First-principles data

r2SCAN meta-GGA gives tetragonal MnGaRuO6 in P42nm, No. 102 a net moment of 0.00 μB per atom.